First-principles data

crystal; symmetry; case; theory; index of refraction at λ = 589 nm (if hν is below the direct bandgap); birefringence at 589 nm (if below the direct band gap)
potassium silver iodide KAgI2; Cmc2_1; gap: HSE06, wavelength: 589, thickness: 500; r²SCAN+rVV10 with independent particles and HSE06's gap, at 589 nm; 2.06; 0.028